Computed values

According to PET-OMat-S (machine-learned potential), Mg4STe3 (space group P3m1) has a unit-cell volume of 251.2 Å³, a number of formula units Z of 1 and a volume per atom of 31.40 Å³. At the r2SCAN+rVV10 level, Lu3PdAl3Ge2 (space group P-62m) shows a unit-cell volume (Z = 1) of 166.5 Å³.